First-principles data

Cs5SiP3 (Pnma) / r²SCAN+rVV10 / energy above hull 0.0 meV/atom / cohesive energy 2.73 eV/atom / density 4.05 g/cm³
ClInO₃Se (Pbca, orthorhombic) / r²SCAN+rVV10 / energy above hull 0.0 meV/atom / cohesive energy 3.85 eV/atom / density 4.60 g/cm³
vacancy-ordered double perovskite NbCs$_2$Cl$_6$ / r²SCAN+rVV10 / energy above hull 0.0 meV/atom / cohesive energy 3.86 eV/atom / density 3.55 g/cm³
monoclinic CoAcSbO$_6$ (C2, monoclinic) / r²SCAN+U / energy above hull 31 meV/atom / density 6.83 g/cm³ / formation energy with spin-orbit coupling -2.100 eV/atom
RbCoRuF6 (P-1) / r²SCAN+U / energy above hull 52 meV/atom / density 4.24 g/cm³
rhombohedral ordered CdSe$_{0.25}$S$_{0.75}$ (R3m, rhombohedral) / r²SCAN+rVV10 / energy above hull 7 meV/atom / cohesive energy 2.92 eV/atom / density 5.02 g/cm³
AcAg2InF8 (P2/m) / r²SCAN / energy above hull 86 meV/atom / cohesive energy 4.34 eV/atom / density 6.40 g/cm³ / formation energy with spin-orbit coupling -2.774 eV/atom
Tb3CrSe6 (Pnnm) / r²SCAN (remark: 4f levels left out) / energy above hull 6 meV/atom / density 7.22 g/cm³ / net moment without 4f moments 3 μB per formula unit
AlFO₄S (C2/c, monoclinic) / r²SCAN / energy above hull 0.0 meV/atom / cohesive energy 5.06 eV/atom / density 3.08 g/cm³
trigonal europium zinc niobium oxide Eu$_3$ZnNb$_2$O$_9$ (P$\bar{3}$m1, trigonal) / r²SCAN / energy above hull 43 meV/atom / cohesive energy 6.05 eV/atom / density 7.34 g/cm³
Sr2NbMoO6 (Fm-3m) / r²SCAN+U / energy above hull 21 meV/atom / density 5.76 g/cm³
triclinic C$_{16}$H$_9$MnO$_6$ (P$\bar{1}$, triclinic) / r²SCAN+rVV10 / energy above hull 278 meV/atom / cohesive energy 5.50 eV/atom / density 1.73 g/cm³
C3H10CdCl3N (Pnma) / r²SCAN+rVV10 / energy above hull 73 meV/atom / cohesive energy 3.65 eV/atom / density 2.24 g/cm³
RbK₃(NO₃)₄ (R32, #155) / r²SCAN / energy above hull 31 meV/atom / cohesive energy 3.85 eV/atom / density 2.09 g/cm³
monoclinic strontium gadolinium tungsten oxide Sr$_2$GdWO$_6$ (C2/m, monoclinic) / r²SCAN+U / energy above hull 32 meV/atom / density 7.11 g/cm³
monoclinic C$_{22}$H$_{14}$BrN$_3$ (Cc, monoclinic) / r²SCAN+rVV10 / energy above hull 248 meV/atom / cohesive energy 5.40 eV/atom / density 1.59 g/cm³
monoclinic Li$_3$VO$_4$·8H$_2$O (Pc, monoclinic) / r²SCAN+rVV10 / energy above hull 2 meV/atom / cohesive energy 3.98 eV/atom / density 1.68 g/cm³
rhombohedral La$_2$NaSbO$_6$ (R$\bar{3}$, rhombohedral) / r²SCAN / energy above hull 30 meV/atom / cohesive energy 5.64 eV/atom / density 6.26 g/cm³ / formation energy with spin-orbit coupling -2.787 eV/atom
monoclinic indium chromium bromide In$_2$CrBr$_8$ (C2/m, monoclinic) / r²SCAN+U+rVV10 / energy above hull 79 meV/atom / density 4.28 g/cm³
monoclinic rubidium potassium scandium bromide Rb$_2$KScBr$_6$ (C2/m, monoclinic) / r²SCAN+rVV10 / energy above hull 22 meV/atom / cohesive energy 3.56 eV/atom / density 3.46 g/cm³
C13H13FN2OS (P-1) / r²SCAN+rVV10 / energy above hull 215 meV/atom / cohesive energy 4.92 eV/atom / density 1.37 g/cm³
tetragonal niobium rhodium arsenide Nb$_4$Rh$_5$As$_5$ (I$\bar{4}$, tetragonal) / r²SCAN / energy above hull 17 meV/atom / cohesive energy 5.45 eV/atom / density 8.10 g/cm³
K7Ta(SO4)6 (R-3) / r²SCAN / energy above hull 0.0 meV/atom / cohesive energy 4.61 eV/atom / density 2.76 g/cm³ / formation energy with spin-orbit coupling -1.985 eV/atom
triclinic C$_{14}$H$_{18}$Cl$_2$N$_2$Pd (P$\bar{1}$, triclinic) / r²SCAN+rVV10 / energy above hull 148 meV/atom / cohesive energy 4.67 eV/atom / density 1.82 g/cm³